Calculated properties

When ordered Hf0.5Ti0.5Se2 in C2, monoclinic is calculated with optB88-vdW (remark: doubtful: it includes the strain energy of another functional's geometry), the energy relative to the C2/m order is -0.817 meV/atom.

We ran r2SCAN on Ti5Sb3 in P6_3/mcm, hexagonal and found that its mean energy of a set of vacancies is 1.02 eV.